Simulation summary

DFT-HSE06 predicts that ferroferric oxide (P2/m, no. 10) has a calculated E<sub>g</sub> (direct) of 1.14 eV.
DFT-r2SCAN gives Cr<sub>4</sub>O<sub>2</sub>SeS (Pm, no. 6) a first-neighbor distance r(Cr–O) of 1.98 angstrom, a first-neighbor distance r(Cr–S) of 2.44 angstrom and a first-neighbor distance r(Cr–Se) of 2.52 angstrom.
HISS+SOC gives the (11-20) face of CsZnAs (P-6m2, no. 187) (6.3 Å thick layer) a surface electron affinity χ of 2.1 eV.
DFT-r2SCAN gives La2Pt3Al5 (Ibam) an average interband ε₂ between 800 and 2500 nm of 40.